| Compound | Space group | System | Theory | a-axis κph within one 100 nm crystallite [W m-1 K-1] | Intragranular κ_lat along the b axis (grain size 100 nm) [W m-1 K-1] | c-axis κph within one 100 nm crystallite [W m-1 K-1] |
|---|---|---|---|---|---|---|
| rhodium diantimonide (RhSb2) | P21/c | at 600 K | DFT-r2SCAN | 4.7 | 5.7 | 5.2 |
| MgCd7O8 | P3m1 | at 300 K | DFT-r2SCAN | 3.7 | 3.7 | 5.5 |
| baddeleyite-type titanium dioxide | - | at 300 K | DFT-r2SCAN | 7.3 | 8.0 | 7.6 |
| ScCrTeO6 | P-31c | at 300 K | r2SCAN+U | 8.9 | 8.9 | 6.4 |
| BaYCuCoO5 | P4mm | at 300 K | r2SCAN+U | 4.6 | 4.6 | 1.6 |
| AgSnO(PO4) | C2/c | at 300 K | DFT-r2SCAN | 1.9 | 2.1 | 2.1 |
| ordered Mg0.5Hg0.5Se | Cm | at 300 K | r2SCAN+rVV10 | 0.94 | 0.86 | 0.83 |
| Sr2FeGaO5 | Cmc21 | at 300 K | r2SCAN+U | 3.1 | 1.5 | 1.6 |
| Ba2Sc2O5 | Pbam | at 600 K | DFT-r2SCAN | 2.3 | 1.9 | 1.9 |
| Cs2Ag2ThSe4 | C2/m | at 300 K | r2SCAN+rVV10 | 0.88 | 1.1 | 0.56 |
| SrCaZnSbAs | Cmc21 | at 600 K | r2SCAN+rVV10 | 1.1 | 0.65 | 0.84 |
| TiSn(PO4)2 | P21/m | at 600 K | DFT-r2SCAN | 1.5 | 2.0 | 1.2 |
| Ca2AsI | R-3m | at 600 K | r2SCAN+rVV10 | 1.2 | 1.2 | 0.65 |
| Ba2Cd(BO3)2 | C2/m | at 300 K | DFT-r2SCAN | 1.9 | 2.1 | 1.6 |
| RhSiTe3 | R-3 | at 600 K | r2SCAN+rVV10 | 5.8 | 5.8 | 0.44 |
| RhSbS4 | C2/m | at 600 K | r2SCAN+rVV10 | 0.98 | 12 | 10 |
| BaSrMgAs2 | Cmc21 | at 300 K | r2SCAN+rVV10 | 2.0 | 0.88 | 1.5 |
| K5Li2EuF10 | Pnma | at 300 K | DFT-r2SCAN | 0.90 | 0.97 | 1.1 |
| TiVO4 | Cm | at 300 K | r2SCAN+U | 5.4 | 10 | 11 |
| Cs2Mn3Se4 | Ibam | at 300 K | r2SCAN+rVV10 | 1.4 | 1.2 | 0.97 |
| ordered SrSe0.25S0.75 | C2/m | at 300 K | r2SCAN+rVV10 | 4.5 | 5.0 | 4.3 |
| MgZn2TeO6 | C2/c | at 600 K | DFT-r2SCAN | 2.8 | 3.5 | 4.4 |
| MgCdSi2P4 | I-4 | at 600 K | DFT-r2SCAN | 3.3 | 3.3 | 2.8 |
| ordered Cs0.75Na0.25Pb | Cmcm | at 300 K | DFT-r2SCAN | 0.16 | 0.14 | 0.17 |